Computed values

tetragonal NaCuPS4 (I4/mcm) by r²SCAN => cell volume 652.7 Å³, number of formula units Z 4
orthorhombic Ti4IrNiAl6 (Imm2) by GGA-PBEsol => cell volume (Z = 2) 354.0 Å³, volume per atom 14.75 Å³
rhombohedral CaHfO2F2 (R3m) by PET-OMAD-S (machine-learned potential) => cell volume (hexagonal axes, 18 atoms) 216.6 Å³
Sc4GeSiN2 (P-6m2) by r²SCAN => cell volume (8 atoms) 121.4 Å³